{"formula": "ScCu4Au", "sg": "F-43m", "xc": "r2SCAN", "nearest-neighbour Cu–Cu distance [Å]": 2.44, "shortest Cu–Au bond length [Å]": 2.86, "shortest Sc–Cu bond length [Å]": 2.86}
{"formula": "tetragonal ZnBeSi2N4", "sg": "I-4", "xc": "r2SCAN", "E above hull [meV per atom]": 51, "energy of cohesion [eV per atom]": 5.35, "density [g cm⁻³]": 4.18}